the amorphous BeCaO₂/GaN interface was studied in DFT-r2SCAN (remark: a learned potential made the glass), where its insulator density equals 2.62 g/cm³ and its insulator's optical permittivity equals 2.87.
Within DFT-r2SCAN, the amorphous Si₀.₂Ti₀.₈O₂/4H-SiC interface (remark: a learned potential made the glass) is found to have an insulator density of 2.97 g/cm³ and an insulator's optical permittivity of 3.90.
amorphous Si0.9Zn0.1O1.9 on GaN was studied in DFT-r2SCAN (remark: a learned potential made the glass), where its insulator density equals 2.321 g/cm³ and its insulator's optical permittivity equals 2.149.
Within DFT-r2SCAN, the amorphous Si₂Ta₂O₉/MoS₂ monolayer interface (remark: a learned potential made the glass; this method failed its lab check) is found to have an insulator density of 4.570 g/cm³ and an insulator's optical permittivity of 2.940.
the amorphous Hf₀.₉B₀.₁O₁.₉₅/Si interface was studied in DFT-r2SCAN (remark: a learned potential made the glass; this method failed its lab check), where its insulator density equals 8.177 g/cm³ and its insulator's optical permittivity equals 3.828.
amorphous Y0.6Al0.4O1.5 on GaN was studied in DFT-r2SCAN (remark: a learned potential made the glass), where its insulator density equals 4.29 g/cm³ and its insulator's optical permittivity equals 3.35.
Within DFT-r2SCAN, amorphous La0.7Sr0.3O1.35 on GaN (remark: a learned potential made the glass) is found to have an insulator density of 5.25 g/cm³ and an insulator's optical permittivity of 3.73.
the amorphous Sr₀.₅Ta₀.₅O₁.₅N₀.₁₇/4H-SiC interface was studied in DFT-r2SCAN (remark: a learned potential made the glass), where its insulator density equals 5.81 g/cm³ and its insulator's optical permittivity equals 3.41.